{"formula": "Zr5InBi3", "sg": "P63/mcm", "xc": "DFT-r2SCAN", "ΔH_f [eV per atom]": -0.48}